Calculated properties

When MnF3 (manganese(III) fluoride) (C2/c) (bands: r2scan, kelvin: 600) is calculated with r2SCAN+DMFT on the frontier bands at 600 K, paramagnetic, the paramagnetic gap from DMFT on the frontier bands is 4.2 eV, the long-lived local moment along one axis from paramagnetic DMFT on the frontier bands is 4 Bohr magnetons and the instantaneous local magnetic moment along one axis from DMFT on the frontier bands is 3.99 Bohr magnetons.